First-principles data

Q: What does r2SCAN+U give for Rb2FeF5 (Pnma)?
A: The one-dimensional r.m.s. amplitude of vibration of rubidium atoms at 0 K is 0.051 Å, the one-dimensional r.m.s. amplitude of vibration of iron atoms at 0 K is 0.042 Å and the one-dimensional r.m.s. amplitude of vibration of fluorine atoms at 0 K is 0.070 Å.